Calculated properties

formula	symmetry	theory	mean distance from As to its 3 nearest neighbours [Å]	mean distance from P to its 3 nearest neighbours [Å]
Ba2Ca2Sn2As3P	Cm	HSE06	2.851	2.748